DFT results

When Hf2ZrNi4Bi2Sb2 in I-42m is calculated with r²SCAN, the Hf c-axis RMS displacement at 298 K is 0.064 angstrom, the u_rms of Hf perpendicular to c at 298 K is 0.065 angstrom, the Zr c-axis RMS displacement at 298 K is 0.070 angstrom, the u_rms of Zr perpendicular to c at 298 K is 0.063 angstrom, the Ni c-axis RMS displacement at 298 K is 0.072 angstrom and the u_rms of Ni perpendicular to c at 298 K is 0.071 angstrom.

When BaCuGaSn2 in I4mm (on the lattice of BaPtGaSn2) is calculated with HSE, the mean density of states in a window of roughly ±0.2 eV centred on E_F is 0.311 states/eV per atom.

When Mo5Ge3 in I4/mcm is calculated with r²SCAN, the Mo 4d orbital occupancy per atom is 5.3, the band center ε_4d − E_F of occupied Mo states is -2.99 eV, the Ge 4s orbital occupancy per atom is 1.2, the band center ε_4s − E_F of occupied Ge states is -10.25 eV, the Ge 4p orbital occupancy per atom is 2.8 and the band center ε_4p − E_F of occupied Ge states is -4.57 eV.

We ran r2SCAN+U on FeWO3F2 in Cmcm and found that its average spin moment m_s per Fe site including the moments it induces is 4 μB.

When a 2D sheet of TeO3 in C2/m (3 monolayers) is calculated with rVV10, the cleavage energy E_cl is 0.33 J/m^2.

When NiGe2 in Cmce is calculated with r²SCAN, the Re ε_r at 633 nm wavelength is 7.3 and the Im(ε) at 633 nm is 27.

We ran r2SCAN+rVV10 on Sr2CeS4 in Pbam and found that its band gap pressure coefficient is 16.0 meV/GPa, its computed volumetric deformation potential of the energy gap is -0.85 eV, its computed volume deformation potential of the minimum direct band gap is -0.88 eV and its bulk modulus under hydrostatic loading is 52.9 GPa.

We ran r2SCAN+rVV10 on K9Fe2S7 in P2_13 and found that its K 3p orbital occupancy per atom is 6.0, its DOS-weighted average of E − E_VBM over occupied K 3p states is -13.88 eV, its Fe 3d orbital occupancy per atom is 6.3, its DOS-weighted average of E − E_VBM over occupied Fe 3d states is -3.26 eV, its S 3p orbital occupancy per atom is 5.2 and its DOS-weighted average of E − E_VBM over occupied S 3p states is -1.85 eV.

We ran r²SCAN on Hf2AgGa3 in Cm and found that its DOS at the Fermi level is 0.35 per eV per atom.

We ran HSE06 + spin-orbit coupling on electrons in La2HfO5 in Pnma and found that its Seebeck coefficient S at T = 600 K and doping concentration 1e+18 cm⁻³ is -506 μV/K, its Seebeck coefficient S at T = 600 K and doping concentration 1e+19 cm⁻³ is -310 μV/K, its Seebeck coefficient S at T = 600 K and doping concentration 1e+20 cm⁻³ is -141 μV/K and its Seebeck coefficient S at T = 600 K and doping concentration 1e+21 cm⁻³ is -70 μV/K.

We ran r²SCAN on Ni9SnGe2 in P4/mmm and found that its average QTAIM atomic volume of Ni is 11.0 Å^3, its average QTAIM atomic volume of Sn is 14.4 Å^3 and its average QTAIM atomic volume of Ge is 12.5 Å^3.

When Ca2Pd3PtSi4 in P-4m2 is calculated with r²SCAN, the R(450 nm) is 47 %, the R(550 nm) is 65 %, the R(633 nm) is 70 % and the R(650 nm) is 71 %.